Computed values

When MnNiPd3 [Cmcm, orthorhombic] is calculated with r2SCAN with spin–orbit coupling, the orbital magnetic moment of nickel with spins along the b axis is 0.050 Bohr magnetons. When Cr2CoNi6 [Fmmm, orthorhombic] is calculated with r2SCAN with spin–orbit coupling, the orbital contribution to the Co magnetic moment with spins oriented along the c axis is 0.080 Bohr magnetons and the Co orbital magnetic moment (spin quantization axis along a) is 0.065 Bohr magnetons. We ran r2SCAN with spin–orbit coupling on Pd6PtAg [Fm-3m] and found that its Pd orbital magnetic moment (spin quantization axis along a) is 0.036 Bohr magnetons and its Pt orbital magnetic moment (spin quantization axis along a) is 0.155 Bohr magnetons. When Y2FeIn [P4/mmm, tetragonal] is calculated with r2SCAN with spin–orbit coupling, the orbital contribution to the Fe magnetic moment with spins oriented along the c axis is 0.039 Bohr magnetons, the orbital contribution to the In magnetic moment with spins oriented along the c axis is -0.001 Bohr magnetons, the Fe orbital magnetic moment (spin quantization axis along a) is 0.063 Bohr magnetons and the In orbital magnetic moment (spin quantization axis along a) is -0.002 Bohr magnetons. When Nb6VFe [I4/mmm, tetragonal] is calculated with r2SCAN with spin–orbit coupling, the V orbital magnetic moment (spin quantization axis along [110]) is -0.037 Bohr magnetons and the orbital contribution to the V magnetic moment with spins oriented along the c axis is -0.028 Bohr magnetons. We ran r2SCAN with spin–orbit coupling on Sc4ZrCo [P4/mmm, tetragonal] and found that its orbital contribution to the Zr magnetic moment with spins oriented along the c axis is -0.003 Bohr magnetons, its orbital contribution to the Co magnetic moment with spins oriented along the c axis is 0.043 Bohr magnetons, its Zr orbital magnetic moment (spin quantization axis along a) is 0.001 Bohr magnetons and its Co orbital magnetic moment (spin quantization axis along a) is 0.045 Bohr magnetons. We ran r2SCAN with spin–orbit coupling on Ag2VBr6 [C2/c, monoclinic] and found that its orbital magnetic moment of vanadium with spins along the b axis is -0.019 Bohr magnetons and its orbital contribution to the V magnetic moment with spins oriented along [0.06 0 1] is -0.005 Bohr magnetons. We ran r2SCAN with spin–orbit coupling on VNiCuZn [P4mm, tetragonal] and found that its orbital contribution to the V magnetic moment with spins oriented along the c axis is -0.014 Bohr magnetons and its V orbital magnetic moment (spin quantization axis along a) is -0.008 Bohr magnetons. When Co2RhIr9 [P4/mmm, tetragonal] is calculated with r2SCAN with spin–orbit coupling, the Rh orbital magnetic moment (spin quantization axis along a) is 0.022 Bohr magnetons and the orbital contribution to the Rh magnetic moment with spins oriented along the c axis is -0.007 Bohr magnetons. We ran r2SCAN with spin–orbit coupling on LaTa2Co9 [R-3m] and found that its Ta orbital magnetic moment (spin quantization axis along a) is -0.012 Bohr magnetons. When MnHfSnO6 [P42nm, tetragonal] is calculated with r2SCAN with spin–orbit coupling, the Mn orbital magnetic moment (spin quantization axis along a) is -0.023 Bohr magnetons. When Hf6MnBi2 [P-62m, hexagonal] is calculated with r2SCAN with spin–orbit coupling, the Mn orbital magnetic moment (spin quantization axis along [210]) is -0.049 Bohr magnetons. When NiRh4ZnAl2 [P4/mmm] is calculated with r2SCAN with spin–orbit coupling, the orbital contribution to the Ni magnetic moment with spins oriented along the c axis is 0.083 Bohr magnetons and the Ni orbital magnetic moment (spin quantization axis along a) is 0.090 Bohr magnetons. We ran r2SCAN with spin–orbit coupling on VCoB [P-62m, hexagonal] and found that its orbital contribution to the V magnetic moment with spins oriented along the c axis is 0.002 Bohr magnetons, its V orbital magnetic moment (spin quantization axis along a) is 0.002 Bohr magnetons and its Co orbital magnetic moment (spin quantization axis along a) is 0.030 Bohr magnetons. When VFe4Sn [F-43m, cubic] is calculated with r2SCAN with spin–orbit coupling, the V orbital magnetic moment (spin quantization axis along a) is -0.029 Bohr magnetons, the Fe orbital magnetic moment (spin quantization axis along a) is 0.043 Bohr magnetons and the Sn orbital magnetic moment (spin quantization axis along a) is -0.003 Bohr magnetons. We ran r2SCAN with spin–orbit coupling on MnTiMoO6 [P42nm, tetragonal] and found that its orbital contribution to the Mn magnetic moment with spins oriented along the c axis is -0.017 Bohr magnetons, its orbital contribution to the Mo magnetic moment with spins oriented along the c axis is -0.033 Bohr magnetons, its Mn orbital magnetic moment (spin quantization axis along a) is -0.009 Bohr magnetons and its Mo orbital magnetic moment (spin quantization axis along a) is -0.030 Bohr magnetons. When ScCoNiSn [F-43m, cubic] is calculated with r2SCAN with spin–orbit coupling, the Sc orbital magnetic moment (spin quantization axis along a) is -0.004 Bohr magnetons, the Co orbital magnetic moment (spin quantization axis along a) is 0.054 Bohr magnetons and the Ni orbital magnetic moment (spin quantization axis along a) is 0.030 Bohr magnetons. We ran r2SCAN with spin–orbit coupling on Nb4FeP [P4/mcc, tetragonal] and found that its orbital contribution to the Fe magnetic moment with spins oriented along the c axis is 0.056 Bohr magnetons, its Nb orbital magnetic moment (spin quantization axis along a) is -0.004 Bohr magnetons and its Fe orbital magnetic moment (spin quantization axis along a) is 0.045 Bohr magnetons. We ran r2SCAN with spin–orbit coupling on FeGaAl [Pmmm, orthorhombic] and found that its orbital contribution to the Fe magnetic moment with spins oriented along the c axis is 0.042 Bohr magnetons and its orbital magnetic moment of iron with spins along the b axis is 0.039 Bohr magnetons. We ran r2SCAN with spin–orbit coupling on VWCoIr [Pmmm, orthorhombic] and found that its orbital contribution to the Co magnetic moment with spins oriented along the c axis is 0.065 Bohr magnetons. When Ti6Fe5Ir [Immm] is calculated with r2SCAN with spin–orbit coupling, the orbital contribution to the Ir magnetic moment with spins oriented along the c axis is 0.023 Bohr magnetons. When TiFeRuIr [F-43m] is calculated with r2SCAN with spin–orbit coupling, the Ti orbital magnetic moment (spin quantization axis along a) is 0.010 Bohr magnetons, the Fe orbital magnetic moment (spin quantization axis along a) is 0.071 Bohr magnetons, the Ru orbital magnetic moment (spin quantization axis along a) is 0.032 Bohr magnetons and the Ir orbital magnetic moment (spin quantization axis along a) is 0.058 Bohr magnetons. When CrMn2CoN [P4/mmm] is calculated with r2SCAN with spin–orbit coupling, the Cr orbital magnetic moment (spin quantization axis along a) is -0.015 Bohr magnetons and the Co orbital magnetic moment (spin quantization axis along a) is 0.079 Bohr magnetons. When GdInF6 [Fm-3m, cubic] is calculated with r2SCAN with spin–orbit coupling, the Gd orbital magnetic moment (spin quantization axis along a) is 0.011 Bohr magnetons.